Simulation summary

| Formula | Symmetry | System | Theory | Result |
|---|---|---|---|---|
| 3R-AgFeO2 | - | evaluated at temperature T = 600 K | r2SCAN+U | Λ_median of heat-carrying phonons 17 nm; median vg of heat-carrying phonons 3.8 km s⁻¹; thermal-conductivity-weighted median phonon lifetime 4.5 ps |
| Ba2PdSe | Cmcm, No. 63 | - | r2SCAN+rVV10 | real part of the relative permittivity at 633 nm 5.7; ε2 at 633 nm 4.8 |
| LiMgLa2Ru2Si4 | C222, No. 21 | - | r²SCAN | average volume per atom 18 A^3/atom |
| Mn2CrSbO6 | P21/c, No. 14 | - | r2SCAN+U | G 94.0 GPa; Young's modulus 243 GPa; ν 0.29; calculated density 5.92 g/cc; K 193 GPa; universal elastic anisotropy index 0.09 |